Computed values

## Rb$_4$CoO$_2$F$_3$ [#129], double counting: following, kelvin: 600
PBEsol+DMFT at 600 K results
proportion of states on the magnetic ions at the poorer edge of the DMFT band gap, defined as 0 if the gap is absent or set by a broad band: 89 %

## tetragonal Ca$_3$Mn$_2$O$_7$
PBEsol+DMFT at 600 K results
proportion of states on the magnetic ions at the poorer edge of the DMFT band gap, defined as 0 if the gap is absent or set by a broad band: 59 %
site-averaged persistent magnetic moment μ_Mn in DMFT: 2.9 Bohr magnetons

## CaMg2FeNi8 [R-3m], double counting: fixed, kelvin: 600
PBEsol+DMFT at 600 K with a fixed double counting results
proportion of states on the magnetic ions at the poorer edge of the DMFT band gap, defined as 0 if the gap is absent or set by a broad band: 0.0 %

## NaV2O4 [Cmcm], double counting: following, kelvin: 600
PBEsol+DMFT at 600 K results
proportion of states on the magnetic ions at the poorer edge of the DMFT band gap, defined as 0 if the gap is absent or set by a broad band: 0.0 %

## ScCrO$_3$ (scandium chromite) [#148], double counting: following, kelvin: 600
PBEsol+DMFT at 600 K results
proportion of states on the magnetic ions at the poorer edge of the DMFT band gap, defined as 0 if the gap is absent or set by a broad band: 69 %
site-averaged persistent magnetic moment μ_Cr in DMFT: 2.9 Bohr magnetons

## CaRhO3 [Cmcm], double counting: following, kelvin: 600
PBEsol+DMFT at 600 K results
proportion of states on the magnetic ions at the poorer edge of the DMFT band gap, defined as 0 if the gap is absent or set by a broad band: 0.0 %

## ThFe3Co2 [P6/mmm], double counting: fixed, kelvin: 600
PBEsol+DMFT at 600 K with a fixed double counting results
proportion of states on the magnetic ions at the poorer edge of the DMFT band gap, defined as 0 if the gap is absent or set by a broad band: 0.0 %

## Co$_2$Ni intermetallic [#62], double counting: fixed, kelvin: 600
PBEsol+DMFT at 600 K with a fixed double counting results
proportion of states on the magnetic ions at the poorer edge of the DMFT band gap, defined as 0 if the gap is absent or set by a broad band: 0.0 %

## potassium nickel telluride (KNi$_2$Te$_2$) [#139], double counting: fixed, kelvin: 600
PBEsol+DMFT at 600 K with a fixed double counting results
proportion of states on the magnetic ions at the poorer edge of the DMFT band gap, defined as 0 if the gap is absent or set by a broad band: 0.0 %

## double perovskite Ca$_2$CoTeO$_6$
PBEsol+DMFT at 600 K results
proportion of states on the magnetic ions at the poorer edge of the DMFT band gap, defined as 0 if the gap is absent or set by a broad band: 18 %
site-averaged persistent magnetic moment μ_Co in DMFT: 2.9 Bohr magnetons

## rubidium copper aluminum fluoride (Rb$_2$Cu$_3$AlF$_{12}$) [#5], double counting: fixed, kelvin: 600
PBEsol+DMFT at 600 K with a fixed double counting results
proportion of states on the magnetic ions at the poorer edge of the DMFT band gap, defined as 0 if the gap is absent or set by a broad band: 0.0 %

## Fe$_2$PtGa intermetallic [#123], double counting: fixed, kelvin: 600
PBEsol+DMFT at 600 K with a fixed double counting results
proportion of states on the magnetic ions at the poorer edge of the DMFT band gap, defined as 0 if the gap is absent or set by a broad band: 0.0 %
site-averaged persistent magnetic moment μ_Fe in DMFT: 2.3 Bohr magnetons

## SrVHO$_2$ [#123], u: 6.5, double counting: following, kelvin: 600
PBEsol+DMFT at 600 K with U = 6.5 eV results
proportion of states on the magnetic ions at the poorer edge of the DMFT band gap, defined as 0 if the gap is absent or set by a broad band: 0.0 %

## thorium cobalt antimonide (Th$_3$Co$_3$Sb$_4$) [#220]
PBEsol+DMFT at 600 K with a fixed double counting results
proportion of states on the magnetic ions at the poorer edge of the DMFT band gap, defined as 0 if the gap is absent or set by a broad band: 0.0 %

## Fe2RhP [I-4], double counting: fixed, kelvin: 600
PBEsol+DMFT at 600 K with a fixed double counting results
proportion of states on the magnetic ions at the poorer edge of the DMFT band gap, defined as 0 if the gap is absent or set by a broad band: 0.0 %

## Sr$_2$MnO$_3$(OH) [#4], double counting: following, kelvin: 600
PBEsol+DMFT at 600 K results
proportion of states on the magnetic ions at the poorer edge of the DMFT band gap, defined as 0 if the gap is absent or set by a broad band: 56 %

## lithium manganese palladium germanide (LiMnPdGe) [#216], double counting: fixed, kelvin: 600
PBEsol+DMFT at 600 K with a fixed double counting results
proportion of states on the magnetic ions at the poorer edge of the DMFT band gap, defined as 0 if the gap is absent or set by a broad band: 0.0 %

## TiVAs [I4/mmm], double counting: fixed, kelvin: 600
PBEsol+DMFT at 600 K with a fixed double counting results
proportion of states on the magnetic ions at the poorer edge of the DMFT band gap, defined as 0 if the gap is absent or set by a broad band: 0.0 %

## ScNi$_4$Sn intermetallic [#216], double counting: fixed, kelvin: 600
PBEsol+DMFT at 600 K with a fixed double counting results
proportion of states on the magnetic ions at the poorer edge of the DMFT band gap, defined as 0 if the gap is absent or set by a broad band: 0.0 %

## V6PdHg [Pm-3], double counting: fixed, kelvin: 600
PBEsol+DMFT at 600 K with a fixed double counting results
proportion of states on the magnetic ions at the poorer edge of the DMFT band gap, defined as 0 if the gap is absent or set by a broad band: 0.0 %

## Ti4MnBeSi2 [I4/mcm], double counting: fixed, kelvin: 600
PBEsol+DMFT at 600 K with a fixed double counting results
proportion of states on the magnetic ions at the poorer edge of the DMFT band gap, defined as 0 if the gap is absent or set by a broad band: 0.0 %

## manganese oxide (Mn$_3$O$_5$) [#13], double counting: fixed, kelvin: 600
PBEsol+DMFT at 600 K with a fixed double counting results
proportion of states on the magnetic ions at the poorer edge of the DMFT band gap, defined as 0 if the gap is absent or set by a broad band: 0.0 %

## lithium cobalt arsenide (Li$_5$Co$_3$As$_4$) [#111], double counting: fixed, kelvin: 600
PBEsol+DMFT at 600 K with a fixed double counting results
proportion of states on the magnetic ions at the poorer edge of the DMFT band gap, defined as 0 if the gap is absent or set by a broad band: 0.0 %

## actinium nickel aluminum oxide (Ac$_2$NiAlO$_6$) [#139], u: 12.0, double counting: following, kelvin: 600
PBEsol+DMFT at 600 K with U = 12 eV results
proportion of states on the magnetic ions at the poorer edge of the DMFT band gap, defined as 0 if the gap is absent or set by a broad band: 0.0 %

## TiMn$_2$ intermetallic [#166], double counting: fixed, kelvin: 300
PBEsol+DMFT at 300 K with a fixed double counting results
proportion of states on the magnetic ions at the poorer edge of the DMFT band gap, defined as 0 if the gap is absent or set by a broad band: 0.0 %

## VSb (vanadium antimonide) [#63], double counting: fixed, kelvin: 600
PBEsol+DMFT at 600 K with a fixed double counting results
proportion of states on the magnetic ions at the poorer edge of the DMFT band gap, defined as 0 if the gap is absent or set by a broad band: 0.0 %

## CoO (cobalt monoxide) [#194], double counting: following, kelvin: 600
PBEsol+DMFT at 600 K results
proportion of states on the magnetic ions at the poorer edge of the DMFT band gap, defined as 0 if the gap is absent or set by a broad band: 0.0 %
site-averaged persistent magnetic moment μ_Co in DMFT: 2.9 Bohr magnetons

## ZrV$_2$Sn intermetallic [#225], double counting: following, kelvin: 600
PBEsol+DMFT at 600 K results
proportion of states on the magnetic ions at the poorer edge of the DMFT band gap, defined as 0 if the gap is absent or set by a broad band: 0.0 %

## tungsten manganese cobalt germanide (WMn$_2$Co$_4$Ge) [#123], double counting: fixed, kelvin: 600
PBEsol+DMFT at 600 K with a fixed double counting results
proportion of states on the magnetic ions at the poorer edge of the DMFT band gap, defined as 0 if the gap is absent or set by a broad band: 0.0 %

## magnesium manganese oxide (Mg$_2$MnO$_3$) [#13], double counting: following, kelvin: 600
PBEsol+DMFT at 600 K results
proportion of states on the magnetic ions at the poorer edge of the DMFT band gap, defined as 0 if the gap is absent or set by a broad band: 0.0 %

## 2H-barium cobaltite [#194], u: 11.0, double counting: following, kelvin: 600
PBEsol+DMFT at 600 K with U = 11 eV results
proportion of states on the magnetic ions at the poorer edge of the DMFT band gap, defined as 0 if the gap is absent or set by a broad band: 0.0 %

## manganese nickel tin arsenide (Mn$_4$Ni$_4$SnAs$_3$) [#121], double counting: fixed, kelvin: 600
PBEsol+DMFT at 600 K with a fixed double counting results
proportion of states on the magnetic ions at the poorer edge of the DMFT band gap, defined as 0 if the gap is absent or set by a broad band: 0.0 %